{"compound": "ordered Mg0.2Hg0.8S", "space_group": "P3m1", "system": "P3m1 atomic arrangement with 10% mixed pairs", "method": "r²SCAN-L", "remark": "doubtful: it includes the strain energy of another functional's geometry", "relative energy taking the P3m1 atomic ordering with 20% unlike-species pairs as zero [meV atom⁻¹]": -1.015}